Calculated properties

Ti2LaCaO6 (P2); r2SCAN+U; ΔE_hull: 12 meV atom⁻¹; theoretical density: 5.17 g cm⁻³
C19H12CoN4O4 (Cc); r2SCAN+rVV10; ΔE_hull: 221 meV atom⁻¹; atomization energy per atom: 5.43 eV atom⁻¹; theoretical density: 1.75 g cm⁻³
MnP2O7 (P21/c); r2SCAN+U; ΔE_hull: 0.0 meV atom⁻¹; theoretical density: 3.31 g cm⁻³
HgGe4I8 (C2/m); r2SCAN+rVV10; ΔE_hull: 83 meV atom⁻¹; atomization energy per atom: 2.41 eV atom⁻¹; theoretical density: 4.62 g cm⁻³; formation enthalpy with spin-orbit coupling: -0.194 eV atom⁻¹
Cs3Ca2H7 (Cmmm); r2SCAN+rVV10; ΔE_hull: 16 meV atom⁻¹; atomization energy per atom: 2.41 eV atom⁻¹; theoretical density: 3.20 g cm⁻³
C13H12ClNO2 (P-1); r2SCAN+rVV10; ΔE_hull: 226 meV atom⁻¹; atomization energy per atom: 5.01 eV atom⁻¹; theoretical density: 1.51 g cm⁻³
KNdSiS4 (P21); r2SCAN+rVV10 (remark: 4f levels left out); ΔE_hull: 0.0 meV atom⁻¹; theoretical density: 3.23 g cm⁻³ [experimental value: KNdSiS4 (monoclinic): density 3.211 g/cm³ (single crystal, X-ray density)]
LiFeWO4Cl (P21/m); r2SCAN+U; ΔE_hull: 26 meV atom⁻¹; theoretical density: 4.62 g cm⁻³
PuBr2F (P63/mmc); r2SCAN+rVV10; ΔE_hull: 0.0 meV atom⁻¹; atomization energy per atom: 4.59 eV atom⁻¹; theoretical density: 6.90 g cm⁻³; formation enthalpy with spin-orbit coupling: -2.676 eV atom⁻¹
Ca3As2 (R-3c); r2SCAN+rVV10; ΔE_hull: 62 meV atom⁻¹; atomization energy per atom: 3.87 eV atom⁻¹; theoretical density: 2.92 g cm⁻³ [experimental value: Ca3As2 (phase not stated): density 3.031 g/cm³ (298 K)]
C32H28N10O4S2 (P-1); r2SCAN+rVV10; ΔE_hull: 255 meV atom⁻¹; atomization energy per atom: 5.04 eV atom⁻¹; theoretical density: 1.51 g cm⁻³
Na3AgU2Te6 (C2/m); r2SCAN+rVV10; ΔE_hull: 38 meV atom⁻¹; atomization energy per atom: 3.75 eV atom⁻¹; theoretical density: 6.35 g cm⁻³; formation enthalpy with spin-orbit coupling: -0.951 eV atom⁻¹